- intermetallic Mg2In3Sn3 (space group Pmmm, #47): r2SCAN meta-GGA free-carrier plasma energy without interband screening 8.07 eV, minimum unscreened ħω_p over polarizations 7.54 eV, lowest volume plasmon energy E_p 12.06 eV, plasmonic quality factor −ε_1/ε_2 at 633 nm 1.5, solar-weighted absorptance of an optically thick sample 14 %, daylight transmittance of a 10 nm film 13 %
- intermetallic In6Sn5 (space group C2/m, #12): r2SCAN meta-GGA free-carrier plasma energy without interband screening 6.08 eV, minimum unscreened ħω_p over polarizations 5.26 eV, lowest volume plasmon energy E_p 12.10 eV, plasmonic quality factor −ε_1/ε_2 at 633 nm 1.4, solar-weighted absorptance of an optically thick sample 17 %, daylight transmittance of a 10 nm film 14 %
- Sc2ZrNi2 (space group P4/mbm): r2SCAN meta-GGA free-carrier plasma energy without interband screening 3.00 eV, plasmonic quality factor −ε_1/ε_2 at 633 nm 0.03, solar-weighted absorptance of an optically thick sample 43 %, daylight transmittance of a 10 nm film 23 %, hyperbolic spectral bandwidth Δ(ħω) 0.00 eV
- GaZr4N3 (space group P63/mmc): r2SCAN meta-GGA free-carrier plasma energy without interband screening 2.91 eV, lowest volume plasmon energy E_p 15.11 eV, plasmonic quality factor −ε_1/ε_2 at 633 nm 0.25, solar-weighted absorptance of an optically thick sample 36 %, daylight transmittance of a 10 nm film 21 %, hyperbolic spectral bandwidth Δ(ħω) 0.00 eV